Computed values

We ran RPBE on EuGa2Se4 (Fddd) and found that its unit-cell volume (224 atoms) is 6420 Å³ and its volume per atom is 28.66 Å³.
We ran LDA on MgScSn2 (P4/mmm) and found that its unit-cell volume (4 atoms) is 85.41 Å³ and its volume per atom is 21.35 Å³.
When Ba3Lu2O6 (I4/mmm, tetragonal) is calculated with LAK (remark: doubtful: the cell isn't fully relaxed), the unit-cell volume is 409.4 Å³ and the number of formula units Z is 2.
When Zr3IrRh2Zn3 (P-62m, hexagonal) is calculated with r²SCAN+rVV10, the unit-cell volume is 149.0 Å³, the number of atoms in the cell is 9 and the volume per atom is 16.55 Å³.
When BaZn2MgSi2O8 (P-3, trigonal) is calculated with r2SCAN, the unit-cell volume is 162.7 Å³ and the number of formula units Z is 1.
We ran PET-OMAD-S+D3(BJ) (machine-learned potential) on InGaTe2 (P63mc) and found that its unit-cell volume (8 atoms) is 242.3 Å³ and its volume per atom is 30.28 Å³.
When TiTaNbAl9 (Fmm2, orthorhombic) is calculated with PBEsol, the unit-cell volume (Z = 4) is 751.6 Å³ and the volume per atom is 15.66 Å³.
When beta-oxovanadium(V) phosphate (Pnma, orthorhombic) is calculated with r2SCAN, the unit-cell volume (Z = 4) is 328.2 Å³.
When 4Hb-tantalum disulphide is calculated with r²SCAN+D3(BJ), the unit-cell volume (12 atoms) is 230.3 Å³ and the volume per atom is 19.19 Å³.
We ran r²SCAN+rVV10 on CsGe2Cl5 (Pmn21, orthorhombic) and found that its unit-cell volume is 486.6 Å³ and its number of formula units Z is 2.
We ran r2SCAN on Ba2MgF6 (I4/mmm, tetragonal) and found that its unit-cell volume is 266.6 Å³, its number of formula units Z is 2 and its volume per atom is 14.81 Å³.
We ran PBEsol on Cs2RhCl5 (P4/mmm, tetragonal) and found that its unit-cell volume (Z = 1) is 253.5 Å³ and its volume per atom is 31.69 Å³.
We ran r²SCAN+rVV10 on TeSeI2 (Cm, monoclinic) and found that its unit-cell volume (8 atoms) is 298.3 Å³.
When Y2ScMo9 (R-3m, rhombohedral) is calculated with SevenNet-0 (machine-learned potential), the unit-cell volume (hexagonal axes, Z = 3) is 683.2 Å³.
We ran PBEsol+D3(BJ) on SnCdO2 (P21/m) and found that its unit-cell volume is 132.6 Å³ and its number of formula units Z is 2.
When SrPtCuAs2 (P4/nmm) is calculated with r2SCAN, the unit-cell volume (10 atoms) is 195.2 Å³.